DFT results

Within r2SCAN+rVV10 with HSE06 band edges, the CuGaS₂(110) (I4̄2d)/GeTe(112̄0) (R3m) interface is found to have a CBO (film relative to the substrate) of 0.63 eV.
Pnma BiCuS2(001) on P42/ncm AuBr(001) was studied in r2SCAN+rVV10 with HSE06 band edges, where its CBO (film relative to the substrate) equals -1.39 eV.